{"formula": "antiperovskite HgMn3N", "sg": "Pm-3m", "xc": "r²SCAN", "volume per atom [Å^3/atom]": 13.8}
{"formula": "Pb2ZnMoO6", "sg": "Imm2", "xc": "r2SCAN+U", "volume per atom [Å^3/atom]": 14.1}
{"formula": "Al4IrYGe2", "sg": "R-3m", "xc": "r²SCAN", "volume per atom [Å^3/atom]": 19.2}
{"formula": "Sr2Ga2Si2PN5", "sg": "P1", "xc": "MACE-MPA-0+D3(BJ) (machine-learned potential)", "volume per atom [Å^3/atom]": 14.1}
{"formula": "AuPt2Te6", "sg": "P-31m", "xc": "PET-OMat-S (machine-learned potential)", "volume per atom [Å^3/atom]": 26.1}
{"formula": "SnLa3Mg2", "sg": "Cmmm", "xc": "r²SCAN", "volume per atom [Å^3/atom]": 31.2}
{"formula": "KNd2NbO6", "sg": "C2/m", "xc": "r²SCAN", "volume per atom [Å^3/atom]": 15.2}
{"formula": "ordered MgGe0.5Si0.5O3", "sg": "Cc", "case": "under uniaxial strain of -1.2% in the [001] direction", "xc": "r²SCAN", "volume per atom [Å^3/atom]": 10.4}